Task: estimate the DFT-r2SCAN result for Hf4 Ni3 Rh1 (#25).
Answer: volume of the unit cell (8 atoms) 131.8 Å³ and volume per atom 16.47 Å³

Task: estimate the MACE-MPA-0 (machine-learned potential) result for LaAgSb2 (P4/nmm).
Answer: unit cell volume 217.0 Å³ and number of atoms in the cell 8

Q: What does r2SCAN+rVV10 give for Cd3 Hg8 Te12 V1 (#1)?
A: The unit cell volume (24 atoms) is 823.4 Å³ and the volume per atom is 34.31 Å³.

Task: estimate the r2SCAN+rVV10 result for InSiS3 (P-31m).
Answer: unit cell volume (Z = 2) 218.5 Å³